Computed values

Pb2Zn3SnS6 (space group P3m1) was studied in r2SCAN (remark: doubtful: it relaxed to a cell whose proportions differ from the given one's by over 8%), where its unit cell volume (12 atoms) equals 299.8 Å³. Within PET-OMAD-S (machine-learned potential), TaZn7 (space group Fm-3m) is found to have a conventional cell volume (Z = 4) of 464.4 Å³. Hg2Cd3S5 (space group R3m) was studied in PBEsol, where its unit cell volume (hexagonal axes) equals 753.6 Å³ and its number of formula units Z equals 3. Within vdW-DF3-opt1, Ca3Ga2O6 (space group I4/mmm) is found to have a cell volume (Z = 2) of 268.4 Å³ and a volume per atom of 12.20 Å³. V4WSn (space group Cmmm) was studied in PBEsol, where its cell volume equals 176.2 Å³ and its number of atoms in the cell equals 12. Y2CuPtGa4Al8 (space group I4/mmm) was studied in PBEsol, where its unit cell volume equals 565.7 Å³ and its number of atoms in the cell equals 32. As2SSe2 (space group C2/m) was studied in r²SCAN+D3(BJ), where its conventional cell volume (Z = 4) equals 472.3 Å³ and its volume per atom equals 23.61 Å³. Pd5Ag6 (space group C2/m) was studied in r2SCAN, where its cell volume (Z = 2) equals 367.6 Å³ and its volume per atom equals 16.71 Å³.